Computed values

cubic Ag(111) contact to trigonal CaMg<sub>2</sub>As<sub>2</sub>(0001), lattice match 2 by r2SCAN+rVV10 with HSE06 band edges (remark: this method failed a lab check: a barrier's change between two metals on one substrate) → n-type barrier height 1.13 eV, p-type barrier height 0.717 eV
CuC<sub>6</sub>N<sub>2</sub>H<sub>4</sub>SCl (space group Ima2, No. 46) by r2SCAN+rVV10 and r2SCAN (remark: signs depend on the cell's orientation) → piezoelectric tensor component e<sub>15</sub> 0.08 C/m2, piezoelectric tensor component e<sub>24</sub> 0.16 C/m2, piezoelectric tensor component e<sub>31</sub> 0.05 C/m2, piezoelectric tensor component e<sub>32</sub> 0.16 C/m2, piezoelectric tensor component e<sub>33</sub> 0.16 C/m2
CuPdBa<sub>2</sub>Sb<sub>2</sub> (space group P-6m2, No. 187) by r2SCAN+rVV10 → reflectance at 450 nm 28 %, reflectance at 550 nm 39 %, reflectance at 633 nm 39 %, reflectance at 650 nm 39 %
TaLaO<sub>4</sub> (space group I4<sub>1</sub>/a, No. 88), P = 15 GPa by r2SCAN meta-GGA → dilatation ΔV/V -10.20 %
NiV<sub>6</sub>Si (space group Pm-3, No. 200) by r2SCAN + SOC → vanadium orbital moment m<sub>orb</sub> for S ∥ a -0.005 μB, nickel orbital moment m<sub>orb</sub> for S ∥ a 0.018 μB
amorphous Ta69Al26Ga5 oxide by r2SCAN with HSE06's shift (remark: a learned potential made the glass) → computed band gap energy by the Tauc method 4.769 eV, n(633 nm) 1.964
SnGa<sub>4</sub>Se<sub>7</sub> (space group Pc, No. 7) by HSE06 hybrid DFT → computed lowest direct bandgap 2.66 eV [expt.: band gap 2.55 eV (monoclinic, single crystal)]
Sc<sub>4</sub>SbPTe<sub>2</sub> (space group P2/m, No. 10) by r2SCAN meta-GGA → principal EFG component V<sub>zz</sub> at the Sb site -0.34 ×10²¹ V/m², electric field gradient asymmetry η at the antimony nucleus 0.52, size of the Sb NMR quadrupolar coupling C<sub>Q</sub> 4.46 MHz, highest zero-field quadrupole resonance frequency of the Sb nuclei 1.28 MHz, principal EFG component V<sub>zz</sub> at the P site -0.44 ×10²¹ V/m², electric field gradient asymmetry η at the phosphorus nucleus 0.32
SnIn<sub>3</sub>Au<sub>4</sub>Sb<sub>4</sub> (space group Cm, No. 8) by r2SCAN+SOC → DOS within ~0.4 eV of E<sub>F</sub> 0.368 states/eV per atom
EuCs<sub>2</sub>F<sub>6</sub> (space group P-3m1, No. 164) by r2SCAN shifted to the HSE06 gap → refractive index extrapolated to infinite wavelength 1.67, optical dielectric constant 2.78, refractive index n (λ = 589 nm) 1.80, static electronic birefringence 0.061, 589 nm birefringence 0.113, lowest photon energy with direct absorption coefficient α<sub>dir</sub> ≥ 1 μm⁻¹ 2.49 eV
La<sub>2</sub>OSe<sub>2</sub> (space group P2<sub>1</sub>/c, No. 14) by r2SCAN meta-GGA → elastic stiffness C46 -2.3 GPa
Rh3Te4 (space group C2/m) by HSE06 hybrid DFT → computed E<sub>gap</sub> 0.00 eV [expt.: band gap 0 eV (Cr3S4 type, metallic, no gap)]
Pd<sub>2</sub>La<sub>2</sub>Se (space group R-3m, No. 166) by r2SCAN+rVV10 → real part of the relative permittivity at 633 nm 3.3, imaginary relative permittivity (2nk) at 633 nm 11
Cu<sub>7</sub>Sb (space group Fm-3m, No. 225) by DFT (PBEsol) → enthalpy of formation 0.07 eV/atom
Sn<sub>3</sub>InAg<sub>4</sub>La<sub>2</sub> (space group P-4m2, No. 115) by r2SCAN meta-GGA → N(E<sub>F</sub>) 0.36 per eV per atom
RhNdCl (space group R-3m, No. 166) by vdW-DF3-opt2 → E<sub>exf</sub> 14.9 meV/Å²
cubic antiperovskite SnSr<sub>3</sub>O, -1% biaxial strain parallel to (001) by TPSSh (remark: doubtful: the k-points may have missed a band edge, or a crossing of bands) → computed min. direct gap 0.210 eV
YHo<sub>3</sub>Li<sub>4</sub>S<sub>8</sub> (space group R-3m, No. 166) by r2SCAN meta-GGA → energy above hull (E<sub>hull</sub>) 0.0 meV atom⁻¹, mass density 4.46 g/cm³
In<sub>2</sub>SrN<sub>2</sub> (space group P6<sub>3</sub>/mmc, No. 194) by r2SCAN meta-GGA → ω<sub>LO</sub>,max 515 cm⁻¹
Bi<sub>2</sub>GaLiK<sub>2</sub> (space group Ibam, No. 72) by r2SCAN+rVV10 → pressure derivative of the band gap -24.0 meV/GPa, computed hydrostatic deformation potential of the gap (dE_g/dlnV) 0.50 eV, computed change in the smallest direct energy gap per unit volumetric strain 0.64 eV, bulk modulus under hydrostatic loading 21.0 GPa
KNd₂CuS₄ (space group Cmcm) by r2SCAN meta-GGA → conduction-band density-of-states effective mass 0.88 m_0, conduction-band effective DOS at 300 K 2.1e+19 per cm³, splitting between the lowest and second-lowest conduction bands 0.00 eV, hole effective mass m<sub>h</sub>* 1.3 m_0, effective hole mass for density of states calculations 1.6 m_0, valence band effective density of states N<sub>v</sub> at 300 K 5e+19 per cm³
TlAl(BO3)2 (space group R-3) by r2SCAN + SOC → energy separation of the spin-split valence bands 0.00 meV, spin-splitting coefficient α<sub>VB</sub> 0.00 eV Å, conduction-electron spin splitting 0.00 meV, conduction band spin splitting parameter α<sub>c</sub> 0.00 eV Å
NdY3S6 (space group P21/m) by HSE06 hybrid DFT (remark: 4f levels left out) → computed lowest direct bandgap 1.86 eV
AuPt<sub>4</sub>Ca<sub>2</sub>Ge<sub>3</sub> (space group P-4m2, No. 115) by r2SCAN meta-GGA → ρλ product along the least favorable axis 28.8 ×10⁻¹⁶ Ω m²